DFT results

When BiRu2O7 (I212121) is calculated with r²SCAN, the volume of the unit cell is 528.4 Å³ and the number of atoms in the cell is 40.
We ran rSCAN on In2PAs (P-4m2) and found that its volume of the unit cell is 108.2 Å³ and its number of formula units Z is 1.
When 1T-MnSe2 is calculated with r2SCAN+rVV10, the volume of the unit cell is 62.59 Å³ and the number of formula units Z is 1.
When Fe3Pd5 (Cmmm) is calculated with PET-OMat-S (machine-learned potential), the volume of the unit cell is 215.4 Å³ and the number of atoms in the cell is 16.
When Ag3VS3Se (R3m) is calculated with r²SCAN, the volume of the unit cell (hexagonal axes, 24 atoms) is 655.3 Å³.
We ran SCAN on VMn (Pm-3m) and found that its volume of the unit cell (2 atoms) is 23.36 Å³ and its volume per atom is 11.68 Å³.
We ran MACE-MPA-0 (machine-learned potential) on ordered Mg0.5Zn0.5SiO3 (P3m1) and found that its volume of the unit cell (10 atoms) is 98.42 Å³.
We ran BEEF-vdW on Cs3TlV2O6F2 (P-3m1) and found that its volume of the unit cell (Z = 1) is 330.5 Å³.
When Tl3UPu3Se8 (R-3m) is calculated with r2SCAN+rVV10, the volume of the unit cell (hexagonal axes) is 1422 Å³ and the number of atoms in the cell is 45.
We ran r²SCAN on LaPd2Zn10 (Fmmm) and found that its volume of the unit cell (52 atoms) is 837.7 Å³.
When TlIn5S8 (Cm) is calculated with r²SCAN, the volume of the unit cell is 674.0 Å³, the number of atoms in the cell is 28 and the volume per atom is 24.07 Å³.
When Na2TlPS4 (I-42m) is calculated with HSE, the volume of the unit cell (Z = 2) is 406.0 Å³ and the volume per atom is 25.38 Å³.
When TiWN (Imma) is calculated with BEEF-vdW, the volume of the unit cell is 145.8 Å³ and the number of atoms in the cell is 12.
We ran r2SCAN+rVV10 on Ba2CuPdO4 (Pmma) and found that its volume of the unit cell (16 atoms) is 267.7 Å³.
When C8H5ClN2O6 (P-1) is calculated with r2SCAN+D3(BJ), the volume of the unit cell is 476.3 Å³ and the number of atoms in the cell is 44.
When Cd2PbO4 (Pbam) is calculated with SevenNet-l3i5 (machine-learned potential), the volume of the unit cell (Z = 2) is 197.8 Å³ and the volume per atom is 14.13 Å³.
We ran r²SCAN on K3TmOs2O9 (P-3m1) and found that its volume of the unit cell (15 atoms) is 192.3 Å³.
We ran r2SCAN+rVV10 on α-MgCl2 and found that its volume of the unit cell (hexagonal axes, Z = 3) is 199.2 Å³.
When Cs2NbO3F (I4mm) is calculated with SevenNet-0 (machine-learned potential), the volume of the unit cell is 275.9 Å³, the number of atoms in the cell is 14 and the volume per atom is 19.71 Å³.
We ran r2SCAN+U+rVV10 on K2V3Br8 (C2/m) and found that its volume of the unit cell is 784.9 Å³ and its number of formula units Z is 2.
When Ga5PAs3Sb (Imm2) is calculated with SCAN+rVV10, the volume of the unit cell is 463.0 Å³ and the number of formula units Z is 2.
We ran r2SCAN+rVV10 on NaSc2I6 (P3) and found that its volume of the unit cell is 330.6 Å³ and its number of atoms in the cell is 9.
When ordered RbLiMg0.5Zn0.5Se2 (C222) is calculated with mBEEF, the volume of the unit cell (20 atoms) is 516.1 Å³.
When LiInSiTe4 (P2221) is calculated with r2SCAN+rVV10, the volume of the unit cell (Z = 2) is 460.9 Å³ and the volume per atom is 32.92 Å³.